Computed values

r2SCAN run on PbLaSn2SiP3S12 in P1 finished: cell volume V (Z = 1) = 475.4 Å³